{"compound": "CsScS2", "space_group": "R-3m", "method": "TASK", "harmonic average of the effective mass of holes over crystal directions [m0]": 0.604}
{"compound": "4H-carborundum", "system": "complex of a Si antisite on the C site and a Sc substitutional on Si (Si_C–Sc_Si)", "method": "DFT-HSE06", "remark": "Sc_Si–Si_C(+4) may not be converged", "charge-state transition level (4+/3+) referenced to the VBM [eV]": 0.21, "charge-state transition level (4+/3+) under the CBM [eV]": 2.93}
{"compound": "orthorhombic Sc3VO4Br4", "space_group": "Fmm2", "system": "at 6 GPa", "method": "PBEsol+SOC", "net spin moment [μB/atom]": 0.2}
{"compound": "trigonal Sn3S3Se2Te", "space_group": "P3m1", "system": "-0.8% biaxial strain in the (0001) plane", "method": "r2SCAN+D3(BJ)", "unit cell dimension a [Å]": 3.748, "c [Å]": 18.72, "ρ_calc [g/cm³]": 5.378, "avg. NN distance rNN [Å]": 2.661, "shortest bond length from Te to its first coordination sphere [Å]": 2.891, "d_max from Te to its first coordination shell [Å]": 2.891}